| formula | symmetry | system | functional | result |
|---|---|---|---|---|
| Ca₂Sc₂Bi₂S | I4/mmm | - | r2SCAN+rVV10 | Ca 3d partial density of states at the Fermi level per eV per Ca atom 0.51; Sc 3d partial density of states at the Fermi level per eV per Sc atom 1.62; Bi 6s partial density of states at the Fermi level per eV per Bi atom 0.014; Bi 6p partial density of states at the Fermi level per eV per Bi atom 0.090; S 3p partial density of states at the Fermi level per eV per S atom 0.056 |
| ZnNbO3F | C2/m | - | r2SCAN | vib. free energy (50 K) 64 meV atom⁻¹; vib. free energy (100 K) 62 meV atom⁻¹; vib. free energy (200 K) 52 meV atom⁻¹; vib. free energy (298 K) 34 meV atom⁻¹; vib. free energy (600 K) -58 meV atom⁻¹; vib. free energy (1000 K) -235 meV atom⁻¹ |
| ZrTiPt2Ni2Cd2 | P-4m2 | 2 + 2 superlattice | PBEsol | mass per unit volume 11.68 g/cm3; mean nearest-neighbour (NN) spacing 2.739 Å; lattice parameter along the a axis 4.121 Å; c lattice constant 14.60 Å; average nearest-neighbor distance around Ti (CN = 12) 2.781 Å; average nearest-neighbor distance around Zr (CN = 12) 2.832 Å |
| BiAlO3 | Pmc21 | at 300 K | r2SCAN | median mean free path (MFP) of heat-conducting phonons 24 nm; median v_g of heat-carrying phonons 2.8 km s⁻¹; median lifetime of the phonons responsible for heat conduction 8.3 ps |
| Sc₂Pt₄GeSi | Amm2 | - | r2SCAN | Sc 3d partial density of states at the Fermi level per eV per Sc atom 0.34; Pt 5d partial density of states at the Fermi level per eV per Pt atom 0.15; Ge 4s partial density of states at the Fermi level per eV per Ge atom 0.019; Ge 4p partial density of states at the Fermi level per eV per Ge atom 0.29; Si 3p partial density of states at the Fermi level per eV per Si atom 0.28 |
| Ca₈Mg₈(AsO₄)₇(PO₄)F₈ | C2 | - | r2SCANh | calculated energy gap 6.22 eV |
| Hf₂NiRhCu₂Al₂ | P-4m2 | - | r2SCAN | mean atomic volume 14.7 Å³ per atom |
| Fe₇Co (0001) surface | R-3m | Fe-terminated, with Co beneath | r2SCAN | work function Φ 4.09 eV |